{"compound": "δ-WC", "method": "r²SCAN", "total magnetization [μB per formula unit]": 0.00}
{"compound": "IrRbSbO6", "space_group": "P312, trigonal", "method": "r²SCAN", "remark": "another spin order may be lower", "total spin moment [μB per formula unit]": 2.98}